V$_{2}$NbKO$_{8}$ (Pnma, no. 62) was studied in r2SCAN shifted to the HSE06 gap, where its E$_{onset}$ (direct absorption, α = 1/μm) equals 4.04 eV, its calculated optical absorption onset relative to E$_{g}$ equals 0.10 eV, its E$_{onset}$ (direct absorption, α = 10/μm) equals 4.21 eV, its α$_{direct}$ at λ = 589 nm equals 0.00 per μm and its photovoltaic efficiency limit of a 0.5 μm film from direct optical transitions equals 0.0 %.